DFT results

With DFT (r2SCAN), we obtain for HfNi$_7$ (space group Fm$\bar{3}$m) a log moment slope with log volume of 0.99 and a hydrostatic bulk modulus of 198 GPa.
Calculations on NiMn$_3$(PO$_4$)$_4$ (space group Pm) with r²SCAN+U yield a log moment slope with log volume of 0.23 and a hydrostatic bulk modulus of 66.8 GPa.
Calculations on FeRh$_6$Al (space group C2/m) with DFT (r2SCAN) yield a log moment slope with log volume of 0.84 and a hydrostatic bulk modulus of 241 GPa.
Calculations on LaCoNi$_2$Ga$_4$ (space group R$\bar{3}$m) with DFT (r2SCAN) yield a log moment slope with log volume of 1.63 and a hydrostatic bulk modulus of 107 GPa.